Calculated properties

| Crystal | Space group | Functional | Result |
|---|---|---|---|
| Ru₂CoSn | F4̄3m, cubic | DFT-PBEsol | cell volume 230.4 Å³; number of atoms in the cell 16 |
| Ga₂SnTe | I4̄2d, tetragonal | r2SCAN+rVV10 | volume of the conventional unit cell 472.6 Å³; number of atoms in the cell 16 |
| Rb₂CdPbTe₄ | I4̄2m, tetragonal | DFT-r2SCAN | cell volume (Z = 2) 604.9 Å³ |
| GaB₅N₃P₃ | Amm2, orthorhombic | PET-OMat-S+D3(BJ) (machine-learned potential) | unit-cell volume (24 atoms) 305.2 Å³ |
| La₂SnI₂ | R3̄m, rhombohedral | rev-vdW-DF2 | unit cell volume (hexagonal axes, 15 atoms) 594.3 Å³ |
| TaIrS₄ | Pmn2₁, orthorhombic | PET-OMat-S+D3(BJ) (machine-learned potential) | unit cell volume (Z = 4) 447.3 Å³ |
| KCu₂S₂ | I4/mmm, tetragonal | r2SCAN+rVV10 | cell volume 186.8 Å³; number of atoms in the cell 10 |
| Gd₃Pd₆Al₂ | Im3̄m, cubic | DFT-r2SCAN | unit-cell volume 848.8 Å³; number of formula units Z 4 |
| Ti₂Ni₂RhIrGa₂ | P4̄m2, tetragonal | DFT-r2SCAN | conventional cell volume (8 atoms) 107.9 Å³; volume per atom 13.49 Å³ |
| Tb₂SnS₅ | Pbam, orthorhombic | DFT-PBE | unit-cell volume (Z = 2) 339.7 Å³ |
| Zr₃SnO | Pm3̄m, cubic | DFT-HSE06 | volume of the conventional unit cell 89.80 Å³; number of atoms in the cell 5 |
| MgSc₂CAs | P4/mmm, tetragonal | DFT-r2SCAN | volume of the unit cell (Z = 1) 84.16 Å³; volume per atom 16.83 Å³ |
| Rh₃Sn₂Bi | P6/mmm, hexagonal | DFT-r2SCAN | cell volume 119.5 Å³; number of formula units Z 1; volume per atom 19.91 Å³ |
| Bi₂FeAlO₆ | C2/m, monoclinic | DFT-PBEsol | volume of the unit cell 220.7 Å³; number of formula units Z 2 |
| Hf4Sb3AsBi4 | I4mm | DFT-r2SCAN | unit cell volume 613.0 Å³; number of formula units Z 2 |
| Ta₂Si₄C₃Ge₃ | P3m1, trigonal | rev-vdW-DF2 | unit cell volume (Z = 1) 182.9 Å³ |
| Y₂AlIn₅ | I4/mmm, tetragonal | DFT-PBE | unit cell volume 387.8 Å³; number of formula units Z 2 |
| ZrCuSi | P-6m2 | DFT-HSE06 | volume of the conventional unit cell (3 atoms) 47.85 Å³; volume per atom 15.95 Å³ |
| SrTiO₃ | P6₃/mmc, hexagonal | DFT (LDA) | conventional cell volume 354.6 Å³; number of formula units Z 6 |
| PbAcAgS3 | P21/m | r2SCAN+rVV10 | conventional cell volume 311.5 Å³; number of atoms in the cell 12 |
| Y₂WO₆ | C2/m, monoclinic | PET-OMat-S (machine-learned potential) | unit cell volume (36 atoms) 486.6 Å³; volume per atom 13.52 Å³ |
| FeNi₃Si₂ | P3̄m1, trigonal | SevenNet-0 (machine-learned potential) | volume of the conventional unit cell 65.08 Å³; number of formula units Z 1; volume per atom 10.85 Å³ |
| Zr₂NiAl | Pmm2, orthorhombic | DFT-PBEsol | volume of the unit cell (Z = 1) 70.05 Å³ |
| IrPtSi₂ | Pmc2₁, orthorhombic | SevenNet-l3i5 (machine-learned potential) | volume of the conventional unit cell 120.0 Å³; number of formula units Z 2; volume per atom 15.00 Å³ |